DFT results

| formula | symmetry | functional | result |
|---|---|---|---|
| Mg2Ag2Al | I4mm | r²SCAN | share of sunlight that a flat surface absorbs 24 %; plasmonic quality −ε1/ε2 at 350 nm 1.97; reflectance at 350 nm 78 %; transmittance of daylight through a film 10 nm thick 17 %; contrast of the reflectance between polarisations at 350 nm 3 points; ratio of the second-greatest to the greatest of the three principal plasma energies 1 |
| HfRe | Fd-3m | r²SCAN | share of sunlight that a flat surface absorbs 33 %; plasmonic quality −ε1/ε2 at 800 nm 0.68; reflectance at 800 nm 73 %; transmittance of daylight through a film 10 nm thick 19 % |